We ran MACE-MPA-0 (machine-learned potential) on VTi₅ZrN₇ (No. 160) and found that its cell volume V (hexagonal axes) is 411.4 Å³ and its number of formula units Z is 3. When LaOI₂ (No. 12) is calculated with r2SCAN+rVV10, the cell volume V is 486.6 Å³ and the number of formula units Z is 4. When VWCu2 (P-1) is calculated with DFT-r2SCAN, the cell volume V is 1050 Å³, the number of formula units Z is 20 and the volume per atom is 13.12 Å³. When ZrPb₈S (No. 156) is calculated with DFT-r2SCAN, the cell volume V is 575.6 Å³ and the number of formula units Z is 2.